ordered YAgTe1.5S0.5 in Cm, #8 was studied in r²SCAN+rVV10, where its volume of the unit cell equals 435.2 Å³ and its number of atoms in the cell equals 16.
BiBa4Te2I in I4/mmm, #139 was studied in DFT (r2SCAN), where its volume of the unit cell (Z = 2) equals 722.1 Å³ and its volume per atom equals 45.13 Å³.
Within DFT (PBEsol), AlScBi2O6 in P-6m2, #187 is found to have a volume of the unit cell (10 atoms) of 136.7 Å³.
Within PET-OMat-S (machine-learned potential), InFeMo in I4mm, #107 is found to have a volume of the unit cell of 95.93 Å³ and a number of atoms in the cell of 6.
Within DFT (r2SCAN), YCuSeS in P3m1 is found to have a volume of the unit cell (Z = 1) of 87.24 Å³.
wurtzite CdS in P63mc was studied in PET-MAD-S 1.6+D3(BJ) (machine-learned potential), where its volume of the unit cell equals 99.88 Å³, its number of formula units Z equals 2 and its volume per atom equals 24.97 Å³.
Sc2CaSrSb2O2 in Pmm2, #25 was studied in WC, where its volume of the unit cell equals 191.9 Å³ and its number of formula units Z equals 1.
Within r²SCAN+rVV10, manganese(III) oxide hydroxide in P21, #4 is found to have a volume of the unit cell of 73.20 Å³, a number of formula units Z of 2 and a volume per atom of 9.150 Å³.